Calculations on A-site-ordered perovskite Ru4Cu3NaO12 with r2SCAN meta-GGA yield a one-dimensional rms displacement of Na atoms at 0 K of 0.069 angstrom, a one-dimensional rms displacement of Cu atoms at 0 K of 0.037 angstrom, a one-dimensional rms displacement of Ru atoms at 0 K of 0.029 angstrom and a one-dimensional rms displacement of O atoms at 0 K of 0.054 angstrom. With r2SCAN+U, we obtain for Rb3NiPu2O9 (P-3m1) an energy above the convex hull of 104 meV/atom, a volumetric mass density of 7.22 g cm⁻³ and an energy of formation including the spin-orbit interaction of -2.321 eV per atom. With r2SCAN meta-GGA, we obtain for Ce8CN3Cl4 (R-3m) a theoretical bandgap of 0.00 eV. Calculations on Al on Ti's site in TiGeO4 (P21/c) with r2SCAN with HSE06 band edges (remark: further charges may be stable) yield a ZPL of the conduction-band-to-defect transition (initial charge state 0) of 2.81 eV, a lattice relaxation energy for electron capture by the 0 charge state of 0.97 eV, an average phonon energy for electron capture in charge state 0 of 63 meV, a Huang–Rhys factor S (lower bound, electron capture, q = 0) of 15.2, a classical barrier for electron capture by multiphonon emission at a center of charge 0 of 0.88 eV and a photoluminescence peak energy for radiative recombination of a conduction-band electron with the defect in charge state 0 of 1.85 eV. With DFT-LDA, we obtain for Au3CoCa2 (C2/m, #12) a theoretical bandgap of 0.00 eV. With r2SCAN meta-GGA, we obtain for the (20-21) AlNiNd surface (P-62m, #189) (spin-paired calculation) a γ_surf of 1.29 J m⁻². With r2SCAN+rVV10, we obtain for BeCdTe2 (Pna21, #33) a phonon contribution to the Helmholtz free energy (T = 50 K) of 33 meV/atom, a phonon contribution to the Helmholtz free energy (T = 100 K) of 28 meV/atom, a phonon contribution to the Helmholtz free energy (T = 200 K) of 5 meV/atom, a phonon contribution to the Helmholtz free energy (T = 298 K) of -28 meV/atom, a phonon contribution to the Helmholtz free energy (T = 600 K) of -172 meV/atom and a phonon contribution to the Helmholtz free energy (T = 1000 K) of -421 meV/atom. Calculations on pseudolyonsite (copper(II) orthovanadate) with PBEsol+DMFT (remark: not the ground state) yield a maximum PM-phase persistent d-shell moment of 0.878 μB and a largest instantaneous d-shell moment m_inst of 0.964 μB. With HSE06 hybrid DFT, we obtain for interstitial F in amorphous Y2O3 (mean over sites, Fermi level at the valence band's top, against F2 molecules) (remark: this method failed its lab check; a learned potential made the glass; the carrier often lies away from the defect) a formation energy of the defect with charge 0 of -2.05 eV. Calculations on ZrRh3B (Pm-3m) with r2SCAN meta-GGA yield a magnetization M of 0.00 Bohr magnetons per atom. Calculations on Sr3Pt8Ge (R3m) with r2SCAN meta-GGA yield an atomic volume of 19.7 Å³ per atom. With r2SCAN+rVV10, we obtain for MnMg4Se2Te3 (Imm2, #44) (remark: not the ground state) a heat of formation of -1.08 eV per atom. With r2SCAN meta-GGA, we obtain for the point defect P_O (site 1 of 9) in US2O9 (P-1, #2) (1 out of 18) a M_tot per cell of 1 μB and a max. atomic spin moment m_s of 0.389 μB. Calculations on GaFe5P (P4/mmm, #123) with r2SCAN meta-GGA yield a minimum Fe–P interatomic distance of 2.31 angstrom and a minimum Fe–Ga interatomic distance of 2.57 angstrom. With r2SCAN meta-GGA, we obtain for Zn2NiCa2 (Ibam, #72) a Ca 3d PDOS at E_F (states/eV/Ca atom) of 0.35, a Ni 3d PDOS at E_F (states/eV/Ni atom) of 0.35 and a Zn 3d PDOS at E_F (states/eV/Zn atom) of 0.004. With PBEsol+DMFT, we obtain for the (010) Ti2CoS4 surface (C2/m, #12) (slab thickness = 8.3 Å) a maximum PM-phase persistent d-shell moment of 1.065 μB, a largest instantaneous d-shell moment m_inst of 1.633 μB and a ratio of the quasiparticle effective mass to the band mass of 2.147.